First-principles data

We ran r2SCAN meta-GGA on La2Ni3RhSi4 (P-4m2) and found that its energy above the convex hull is 17 meV per atom, its cohesive energy Ec is 5.45 eV/atom, its Fermi-level density of states is 0.47 per eV per atom, its bare linear specific-heat coefficient γb is 11.2 mJ/(mol K²) and its crystal density is 6.78 g/cm^3.
When orthorhombic Ba2CaRh (No. 71) is calculated with PBEsol+DMFT at 600 K with a fixed double counting, the magnetic-ion share of the DMFT DOS at the gap edge where that share is smaller (0 if gapless or if a wide band sets the gap) is 0.00 % and the electronic heat capacity coefficient by DMFT is 8.20 mJ/(mol K²).
We ran r2SCAN meta-GGA on cubic La6Mg23P (No. 225) and found that its vibrational contribution to the entropy at 50 K is 96 J/(mol K), its vibrational contribution to the entropy at 100 K is 330 J/(mol K), its vibrational contribution to the entropy at 200 K is 729 J/(mol K), its vibrational contribution to the entropy at 298 K is 1002 J/(mol K), its vibrational contribution to the entropy at 600 K is 1509 J/(mol K) and its vibrational contribution to the entropy at 1000 K is 1887 J/(mol K).
When triclinic Mg2In (No. 2) is calculated with r2SCAN meta-GGA, the energy above the convex hull is 20 meV per atom, the cohesive energy Ec is 2.05 eV/atom, the Fermi-level density of states is 0.38 per eV per atom, the bare linear specific-heat coefficient γb is 2.67 mJ/(mol K²) and the crystal density is 4.03 g/cm^3.
We ran r2SCAN meta-GGA on CoSi2 (Cmce) and found that its energy above the convex hull is 61 meV per atom, its cohesive energy Ec is 5.03 eV/atom, its Fermi-level density of states is 0.22 per eV per atom, its bare linear specific-heat coefficient γb is 1.56 mJ/(mol K²) and its crystal density is 5.21 g/cm^3. As measured, CoSi2 (Fm-3m) has a cohesive energy of 341.1 kcal/mol, or 4.931 eV per atom (latent heat of sublimation) and a Sommerfeld coefficient of 3.69 mJ/(mol K²) (low-temperature specific heat). As measured, CoSi2 (cubic, Fm-3m) has a density of 4.94 g/cm³ (theoretical density).
When tetragonal Sc5RuRh4 (No. 123) is calculated with r2SCAN meta-GGA, the energy above the convex hull is 6 meV per atom, the cohesive energy Ec is 5.82 eV/atom, the Fermi-level density of states is 0.27 per eV per atom, the bare linear specific-heat coefficient γb is 6.4 mJ/(mol K²) and the crystal density is 7.44 g/cm^3.
We ran PBEsol+DMFT on trigonal CoAg2PdIn2 (No. 156) and found that its electronic specific heat coefficient is 63.12 mJ/(mol K²).
We ran r2SCAN meta-GGA on a-Co73B22Sc5 (remark: a learned potential made the glass) and found that its vibrational entropy at 300 K is 3.01 k_B per atom and its zero-point energy is 49.4 meV per atom.